Simulation summary

Within r²SCAN, PbGdFeTiO₆ [P2₁] is found to have a mass per unit volume of 7.84 g/cm^3, an energy relative to competing phases of 30 meV/atom and an atomization energy per atom of 5.94 eV/atom.